DFT results

## Sc₃Pd₄Al₂ [P-3m1]
DFT-r2SCAN results
energy above hull: 66 meV/atom
cohesive energy: 4.83 eV/atom
states at Fermi level: 0.57 per eV per atom
unenhanced Sommerfeld coefficient: 12.15 mJ/(mol K²)
density: 6.81 g/cm³

## Cr₄SnSe₈ [F-43m]
DFT-r2SCAN results
energy above hull: 5 meV/atom
cohesive energy: 3.61 eV/atom
states at Fermi level: 0.14 per eV per atom
unenhanced Sommerfeld coefficient: 4.4 mJ/(mol K²)
density: 5.23 g/cm³
formation energy with spin-orbit coupling: -0.733 eV/atom

## La₄NiSn₂ [P2₁/m]
DFT-r2SCAN results
energy above hull: 71 meV/atom
cohesive energy: 4.48 eV/atom
states at Fermi level: 0.60 per eV per atom
unenhanced Sommerfeld coefficient: 9.94 mJ/(mol K²)
density: 6.44 g/cm³
formation energy with spin-orbit coupling: -0.642 eV/atom

## Ni₂RhPt₆ [C2/m]
DFT-r2SCAN results
energy above hull: 11 meV/atom
cohesive energy: 5.51 eV/atom
states at Fermi level: 0.72 per eV per atom
unenhanced Sommerfeld coefficient: 15.30 mJ/(mol K²)
density: 17.81 g/cm³
formation energy with spin-orbit coupling: -0.072 eV/atom

## La₂TiPd₃As₄ [P-4m2]
DFT-r2SCAN results
energy above hull: 111 meV/atom
cohesive energy: 4.66 eV/atom
states at Fermi level: 0.43 per eV per atom
unenhanced Sommerfeld coefficient: 10.2 mJ/(mol K²)
density: 7.82 g/cm³

## Mg₆In₅ [Cmmm]
DFT-r2SCAN results
energy above hull: 54 meV/atom
cohesive energy: 2.10 eV/atom
states at Fermi level: 0.39 per eV per atom
unenhanced Sommerfeld coefficient: 10.2 mJ/(mol K²)
density: 4.55 g/cm³

## TlCuSbS₃ [Cmcm]
DFT-r2SCAN results
energy above hull: 85 meV/atom
cohesive energy: 3.19 eV/atom
states at Fermi level: 0.51 per eV per atom
unenhanced Sommerfeld coefficient: 7.20 mJ/(mol K²)
density: 5.98 g/cm³
formation energy with spin-orbit coupling: -0.263 eV/atom

## Mg8Sn [I4/mmm]
DFT-r2SCAN results
energy above hull: 44 meV/atom
cohesive energy: 1.93 eV/atom
states at Fermi level: 0.38 per eV per atom
unenhanced Sommerfeld coefficient: 8.01 mJ/(mol K²)
density: 2.56 g/cm³
formation energy with spin-orbit coupling: -0.043 eV/atom

## SmCrB₄ [Pbam]
DFT-r2SCAN results
energy above hull: 0.0 meV/atom
states at Fermi level: 0.05 per eV per atom
unenhanced Sommerfeld coefficient: 0.72 mJ/(mol K²)
density: 6.64 g/cm³
net moment without 4f moments: 0.00 μB per formula unit

## MnSe₂Br [C2/m]
r2SCAN+rVV10 results
energy above hull: 97 meV/atom
cohesive energy: 3.20 eV/atom
states at Fermi level: 0.21 per eV per atom
unenhanced Sommerfeld coefficient: 2.00 mJ/(mol K²)
density: 5.18 g/cm³

## ZrNbSnC [P-3m1]
DFT-r2SCAN results
energy above hull: 4 meV/atom
cohesive energy: 6.43 eV/atom
states at Fermi level: 0.35 per eV per atom
unenhanced Sommerfeld coefficient: 3.32 mJ/(mol K²)
density: 7.71 g/cm³
formation energy with spin-orbit coupling: -0.680 eV/atom

## Sr₄LaMn₅O₁₅ [P-1]
r2SCAN+U results
energy above hull: 15 meV/atom
states at Fermi level: 0.10 per eV per atom
unenhanced Sommerfeld coefficient: 6.0 mJ/(mol K²)
density: 5.95 g/cm³

## BaMgGa₂ [P2₁/m]
DFT-r2SCAN results
energy above hull: 83 meV/atom
cohesive energy: 2.73 eV/atom
states at Fermi level: 0.38 per eV per atom
unenhanced Sommerfeld coefficient: 3.60 mJ/(mol K²)
density: 4.38 g/cm³

## Sr₂Mg₃Pd₂ [C2/m]
DFT-r2SCAN results
energy above hull: 11 meV/atom
cohesive energy: 2.89 eV/atom
states at Fermi level: 0.52 per eV per atom
unenhanced Sommerfeld coefficient: 8.61 mJ/(mol K²)
density: 4.34 g/cm³

## Sc₂Fe₉Al₈ [R-3m]
DFT-r2SCAN results
energy above hull: 2 meV/atom
cohesive energy: 4.47 eV/atom
states at Fermi level: 0.46 per eV per atom
unenhanced Sommerfeld coefficient: 20.5 mJ/(mol K²)
density: 5.04 g/cm³

## PdCuSn4 [I4/mcm]
DFT-r2SCAN results
energy above hull: 125 meV/atom
cohesive energy: 3.55 eV/atom
states at Fermi level: 0.36 per eV per atom
unenhanced Sommerfeld coefficient: 5.04 mJ/(mol K²)
density: 8.39 g/cm³
formation energy with spin-orbit coupling: -0.038 eV/atom